Simulation summary

NbW$_{2}$ in Cmmm
functional: r2SCAN
unit cell volume: 197.7 Å³
number of formula units Z: 4

Cs2MgGe3Se8 in P212121
functional: r2SCAN
unit cell volume (56 atoms): 1833 Å³

MoP in Pnma
functional: r2SCAN
unit cell volume: 116.2 Å³
number of formula units Z: 4

SrScSi$_{4}$ in Pbam
functional: r2SCAN
cell volume V (24 atoms): 485.5 Å³